formula & symmetry & functional & refractive index from the HSE06 hybrid functional & HSE06-calculated refractive-index anisotropy Δn \\
\hline
BLaN$_{2}$ & P$\bar{1}$ & HSE06, on the structure from r2SCAN, of the electrons alone, at long wavelengths & 2.412 & 0.175 \\